{"formula": "Ba3O2(AsO4)", "sg": "Cmc21", "xc": "DFT-r2SCAN", "formation energy [eV per atom]": -2.40}
{"formula": "HgZn2SeTe2", "sg": "Imm2", "xc": "DFT-r2SCAN", "formation energy [eV per atom]": -0.48}
{"formula": "CaPd3B", "sg": "Pm-3m", "xc": "DFT-PBEsol", "formation energy [eV per atom]": -0.56}
{"formula": "tetragonal GaPt2MgLa", "sg": "I-4m2, tetragonal", "xc": "DFT-r2SCAN", "formation energy [eV per atom]": -1.02}
{"formula": "tetragonal AgLa2LiO2Se2", "sg": "P-4m2, tetragonal", "xc": "DFT-r2SCAN", "formation energy [eV per atom]": -2.45}
{"formula": "HfTa2Sn3", "sg": "Fmmm", "xc": "DFT-r2SCAN", "formation energy [eV per atom]": -0.18}
{"formula": "tetragonal AlCs3F6", "sg": "I4/m, tetragonal", "xc": "rMS-RPBEl", "remark": "doubtful: it includes the strain energy of another functional's geometry", "formation energy [eV per atom]": -2.97}
{"formula": "TiNb2O4", "sg": "P1", "xc": "r2SCAN+U", "formation energy [eV per atom]": -2.71}
{"formula": "trigonal ordered In0.5Al0.5P0.25Sb0.75", "sg": "P3m1, trigonal", "xc": "DFT-r2SCAN", "formation energy [eV per atom]": -0.27}
{"formula": "TaSi", "sg": "Pnma", "xc": "MACE-MPA-0 (machine-learned potential)", "formation energy [eV per atom]": -0.44}
{"formula": "trigonal Rb2PaP2O8", "sg": "P-3, trigonal", "xc": "DFT-r2SCAN", "formation energy [eV per atom]": -2.82}
{"formula": "VNb2C2", "sg": "Immm", "xc": "MS1", "formation energy [eV per atom]": -0.50}
{"formula": "tetragonal Ag3BaSi", "sg": "P4/nmm, tetragonal", "xc": "DFT-r2SCAN", "formation energy [eV per atom]": -0.23}
{"formula": "Li20Si3P3S23Cl", "sg": "Pm", "xc": "DFT-r2SCAN", "formation energy [eV per atom]": -1.18}
{"formula": "Rh2Lu Laves phase", "xc": "HSE06+D3", "formation energy [eV per atom]": -0.87}
{"formula": "monoclinic ordered WGe0.5Sn1.5", "sg": "Cm, monoclinic", "xc": "DFT-PBEsol", "formation energy [eV per atom]": 0.27}
{"formula": "BiSF", "sg": "P3m1", "xc": "RPA@r2SCAN", "formation energy [eV per atom]": -1.30}
{"formula": "tetragonal GaNa2H5", "sg": "P4/mmm, tetragonal", "xc": "SCAN", "formation energy [eV per atom]": -0.03}
{"formula": "rhombohedral Co2HfThH6", "sg": "R-3m, rhombohedral", "xc": "DFT-r2SCAN", "formation energy [eV per atom]": -0.48}
{"formula": "tetragonal HgLiAgSiSe4", "sg": "I-4, tetragonal", "xc": "DFT-r2SCAN", "formation energy [eV per atom]": -0.58}
{"formula": "tetragonal Pt2ReTi3", "sg": "P4/mmm, tetragonal", "xc": "DFT-PBEsol", "formation energy [eV per atom]": -0.75}
{"formula": "orthorhombic ScYO3", "sg": "Ibca, orthorhombic", "xc": "DFT-r2SCAN", "formation energy [eV per atom]": -3.83}
{"formula": "rhombohedral Ti2CN", "sg": "R-3m, rhombohedral", "xc": "DFT-r2SCAN", "formation energy [eV per atom]": -1.50}
{"formula": "monoclinic BaSr5Zr6B12O36", "sg": "C2, monoclinic", "xc": "DFT-r2SCAN", "formation energy [eV per atom]": -3.17}